DFT results

orthorhombic HgNiF2 in Fdd2, #43 / r²SCAN+U / first-neighbor distance r(Ni–F) 1.94 Å / first-neighbor distance r(Hg–Ni) 2.68 Å
monoclinic C3H4KN7O(10-1) surface in P2_1, #4, top layer a half-occupied layer of H, then CN2 / r²SCAN+rVV10 / E_surf 0.21 J/m²
RuSi2 in I4/mcm / DFT-LDA (remark: doubtful: it includes the strain energy of another functional's geometry) / heat of formation -0.36 eV/atom; vs observed: RuSi2 (phase not stated): formation enthalpy -16 kcal/mol, or -0.231 eV/atom (298 K)
CuGeAsS in R3m / GGA-PBEsol / density of states within about 0.4 eV of the Fermi energy 0.117 states/eV per atom
WNi14Zn in P4/mmm / r2SCAN meta-GGA / plasma frequency 3.00 eV / Fermi-surface rms average of v_F 2.03 ×10⁵ m/s / electrical resistivity times electron MFP 15.5 ×10⁻¹⁶ Ω m² / minimum plasma frequency 2.34 eV / ω_p,max 3.27 eV / ρ_0λ along the best axis 13.6 ×10⁻¹⁶ Ω m²
hexagonal Ti4AlSnC2 in P-6m2, #187 / r2SCAN meta-GGA / reflectance at 450 nm 43 % / reflectance at 550 nm 47 % / reflectance at 633 nm 49 % / reflectance at 650 nm 49 %
trigonal CoRhAsO6 in P-31c, #163 / HSE06 hybrid DFT / maximum absolute site-projected moment within Co spheres 2.77 Bohr magnetons / maximum absolute site-projected moment within Rh spheres 0.63 Bohr magnetons / maximum absolute site-projected moment within O spheres 0.21 Bohr magnetons
rhombohedral Ca3Pd2Ag7 in R-3m, #166 / r2SCAN meta-GGA / plasma frequency 5.13 eV / Fermi-surface rms average of v_F 7.31 ×10⁵ m/s / electrical resistivity times electron MFP 14.3 ×10⁻¹⁶ Ω m² / minimum plasma frequency 5.09 eV / ω_p,max 5.21 eV / ρ_0λ along the best axis 13.6 ×10⁻¹⁶ Ω m²